Q: What does r²SCAN+rVV10 give for MnCoSe₂ (space group P-4m2)?
A: The work function W of the 2D sheet is 5.05 eV, the net magnetic moment of the monolayer is 2 μB per formula unit, the layer thickness z_max − z_min from atomic coordinates is 2.82 angstrom, the layer strain upon isolation from the bulk is -0.8 %, the basal spacing of the crystal is 5.29 angstrom and the minimum interlayer atom–atom distance is 3.82 angstrom.